Computed values

| Crystal | Symmetry | Method | States at the Fermi level [per eV per atom] |
|---|---|---|---|
| Y-Ag-Au compound Y3Ag2Au | P-3m1 | r2SCAN | 0.59 |
| Sc6GeP2Se3 | C2/m | r2SCAN | 0.34 |
| Hf-Zr-Pt compound HfZrPt | Pnma | r2SCAN | 0.62 |
| Mn-Co-Ga compound MnCoGa2 | P4/mmm | r2SCAN | 0.40 |
| Ti-Zn-In compound Ti9ZnIn2 | P4/mmm | r2SCAN | 0.61 |
| LaMg3Pd2 | C2/m | r2SCAN | 0.48 |
| Mo-Pd-Sn compound MoPd6Sn | P4/mmm | r2SCAN | 0.55 |
| CoTi3S6 (cobalt titanium sulfide) | P-31c | r2SCAN | 0.38 |
| Ba-Au-In-Al compound Ba2Au4InAl3 | P-4m2 | r2SCAN | 0.58 |
| Ba6PtAs2N | P21/c | r2SCAN+rVV10 | 0.089 |
| LaMn6Sn4Ge2 | P6/mmm | r2SCAN | 0.65 |
| Ta-Mn-Fe compound Ta6MnFe | I4/mmm | r2SCAN | 0.55 |
| NiSeCl | Pmmn | r2SCAN+rVV10 | 0.32 |
| AgAl2 | P4/nmm | r2SCAN | 0.28 |
| Ti-V-Mn-Fe compound TiVMnFe | P4mm | r2SCAN | 0.56 |
| L12 CrPt3 | - | r2SCAN | 1.24 |